First-principles data

formula & symmetry & functional & result \\
\hline
TaCu$_{2}$Zn & No. 123 & r²SCAN & mean atoms-in-molecules (AIM) charge on Ta 0.78 e; mean atoms-in-molecules (AIM) charge on Cu -0.46 e; mean atoms-in-molecules (AIM) charge on Zn 0.14 e \\
LaAl$_{3}$ (lanthanum trialuminide) & No. 194 & r²SCAN & mean atoms-in-molecules (AIM) charge on La 1.14 e; mean atoms-in-molecules (AIM) charge on Al -0.38 e \\
U$_{3}$Ni$_{3}$Sn$_{4}$ & No. 220 & r²SCAN & mean atoms-in-molecules (AIM) charge on U 1.35 e; mean atoms-in-molecules (AIM) charge on Ni -0.85 e; mean atoms-in-molecules (AIM) charge on Sn -0.38 e \\
Zn$_{2}$B$_{2}$O$_{5}$ & No. 2 & r²SCAN & mean atoms-in-molecules (AIM) charge on Zn 1.42 e; mean atoms-in-molecules (AIM) charge on B 2.42 e; mean atoms-in-molecules (AIM) charge on O -1.54 e \\
MgZrRh$_{4}$Zn$_{2}$ & No. 123 & r²SCAN & mean atoms-in-molecules (AIM) charge on Mg 1.59 e; mean atoms-in-molecules (AIM) charge on Zr 1.71 e; mean atoms-in-molecules (AIM) charge on Rh -0.97 e; mean atoms-in-molecules (AIM) charge on Zn 0.29 e \\
Sc$_{2}$Pd$_{3}$ & No. 63 & r²SCAN & mean atoms-in-molecules (AIM) charge on Sc 1.61 e; mean atoms-in-molecules (AIM) charge on Pd -1.07 e \\
MnNbO$_{3}$F & No. 11 & r²SCAN+U & mean atoms-in-molecules (AIM) charge on Mn 1.62 e; mean atoms-in-molecules (AIM) charge on Nb 2.84 e; mean atoms-in-molecules (AIM) charge on O -1.21 e; mean atoms-in-molecules (AIM) charge on F -0.81 e \\
cation-ordered rock-salt trilithium niobate & - & r²SCAN & mean atoms-in-molecules (AIM) charge on Li 0.90 e; mean atoms-in-molecules (AIM) charge on Nb 2.78 e; mean atoms-in-molecules (AIM) charge on O -1.37 e \\
HfTi$_{5}$N$_{6}$ & No. 12 & r²SCAN & mean atoms-in-molecules (AIM) charge on Hf 2.16 e; mean atoms-in-molecules (AIM) charge on Ti 1.81 e; mean atoms-in-molecules (AIM) charge on N -1.87 e \\
Ti$_{5}$MnRh$_{6}$ & No. 10 & r²SCAN & mean atoms-in-molecules (AIM) charge on Ti 1.47 e; mean atoms-in-molecules (AIM) charge on Mn 0.67 e; mean atoms-in-molecules (AIM) charge on Rh -1.34 e \\
Ca$_{2}$InRhO$_{6}$ & No. 14 & r²SCAN & mean atoms-in-molecules (AIM) charge on Ca 1.60 e; mean atoms-in-molecules (AIM) charge on In 1.96 e; mean atoms-in-molecules (AIM) charge on Rh 1.85 e; mean atoms-in-molecules (AIM) charge on O -1.17 e \\
LaZrGe$_{3}$ & No. 194 & r²SCAN & mean atoms-in-molecules (AIM) charge on La 1.58 e; mean atoms-in-molecules (AIM) charge on Zr 1.28 e; mean atoms-in-molecules (AIM) charge on Ge -0.95 e \\
AuGeSb$_{2}$ & No. 122 & r²SCAN+rVV10 & mean atoms-in-molecules (AIM) charge on Au -0.60 e; mean atoms-in-molecules (AIM) charge on Ge -0.05 e; mean atoms-in-molecules (AIM) charge on Sb 0.32 e \\
U$_{2}$PN$_{2}$ & No. 164 & r²SCAN & mean atoms-in-molecules (AIM) charge on U 2.17 e; mean atoms-in-molecules (AIM) charge on P -1.33 e; mean atoms-in-molecules (AIM) charge on N -1.50 e \\
LuRh4B4 & P42/nmc & r²SCAN & mean atoms-in-molecules (AIM) charge on Lu 1.84 e; mean atoms-in-molecules (AIM) charge on Rh -0.36 e; mean atoms-in-molecules (AIM) charge on B -0.10 e \\
NiPt$_{15}$Zn$_{4}$ & No. 123 & r²SCAN & mean atoms-in-molecules (AIM) charge on Ni 0.56 e; mean atoms-in-molecules (AIM) charge on Pt -0.25 e; mean atoms-in-molecules (AIM) charge on Zn 0.81 e \\